First-principles data

Calculations on BaPbTiNbO6 in I4/mmm with DFT-PBEsol yield a unit-cell volume of 513.9 Å³, a number of atoms in the cell of 40 and a volume per atom of 12.85 Å³. Calculations on gadolinium telluride (Gd$_{5}$Te$_{7}$) in C2/m with DFT (r2SCAN) yield a unit-cell volume (24 atoms) of 796.1 Å³. With EAM (force field), we obtain for intermetallic CoPd in P$\bar{6}$m2 a unit-cell volume of 26.38 Å³, a number of formula units Z of 1 and a volume per atom of 13.19 Å³. With PET-OMAD-S (machine-learned potential), we obtain for alpha-NaS a unit-cell volume (12 atoms) of 265.8 Å³. Calculations on CaMgGe in P4/nmm with DFT (r2SCAN) yield a unit-cell volume (Z = 2) of 141.5 Å³ and a volume per atom of 23.59 Å³. With DFT-PBEsol, we obtain for tin oxide (SnO$_{2}$) in P6$_{3}$/mmc a unit-cell volume (12 atoms) of 343.4 Å³ and a volume per atom of 28.62 Å³. Calculations on 3R-MoS$_{2}$ in R3m with BEEF-vdW yield a unit-cell volume (hexagonal axes) of 175.2 Å³ and a number of formula units Z of 3. With MACE-MPA-0 (machine-learned potential), we obtain for intermetallic MnFe$_{2}$Co$_{8}$Ni in Cmm2 a unit-cell volume (24 atoms) of 270.9 Å³. With DFT (r2SCAN), we obtain for In$_{2}$Ga$_{4}$PAs$_{5}$ in Pmm2 a unit-cell volume of 289.1 Å³ and a number of atoms in the cell of 12. Calculations on niobium ruthenium silicide (NbRuSi) in P$\bar{6}$m2 with r²SCAN+rVV10 yield a unit-cell volume (Z = 1) of 44.03 Å³. With MS-PBEl, we obtain for zirconium nitride (Zr$_{2}$N) in P$\bar{3}$m1 a unit-cell volume of 49.28 Å³ and a number of atoms in the cell of 3. With DFT (r2SCAN), we obtain for intermetallic La$_{3}$InGa in Fmmm a unit-cell volume of 1215 Å³ and a number of formula units Z of 8. With DFT (LDA), we obtain for intermetallic YRh in P6$_{3}$/mmc a unit-cell volume of 83.91 Å³ and a number of atoms in the cell of 4. With r²SCAN+U, we obtain for fingerite (Cu$_{11}$V$_{6}$O$_{26}$) a unit-cell volume (Z = 1) of 489.8 Å³. Calculations on cubic antiperovskite Ca3GeO in Pm-3m with DFT (LDA) yield a unit-cell volume (Z = 1) of 97.87 Å³. Calculations on CsCl-type LiAg in Pm-3m with DFT-PBE yield a unit-cell volume of 32.01 Å³ and a number of formula units Z of 1. With DFT (r2SCAN), we obtain for MgTiO3 in R32 a unit-cell volume (hexagonal axes, 30 atoms) of 321.3 Å³ and a volume per atom of 10.71 Å³. Calculations on Cu$_{2}$CaGeS$_{2}$Se$_{2}$ in C2 with DFT (r2SCAN) yield a unit-cell volume (16 atoms) of 353.3 Å³. Calculations on Mg$_{3}$ZnCd$_{2}$S$_{3}$Se$_{3}$ in Cm with DFT (r2SCAN) yield a unit-cell volume (Z = 2) of 592.1 Å³. Calculations on uranium tungsten nitride (UWN$_{4}$) in P4/mmm with SevenNet-0 (machine-learned potential) yield a unit-cell volume (6 atoms) of 66.06 Å³. Calculations on Pb5STeSe3 in Imm2 with DFT-PBEsol yield a unit-cell volume of 577.7 Å³ and a number of formula units Z of 2. Calculations on palladium boride (Pd$_{2}$B) in Pnnm with r²SCAN+SOC yield a unit-cell volume (Z = 2) of 76.13 Å³. Calculations on Ge$_{3}$As$_{2}$Se$_{3}$ in P2 with r²SCAN+rVV10 yield a unit-cell volume (Z = 6) of 1237 Å³. With DFT (r2SCAN), we obtain for intermetallic Hf$_{9}$Ni$_{11}$ in I4/m a unit-cell volume (40 atoms) of 614.4 Å³.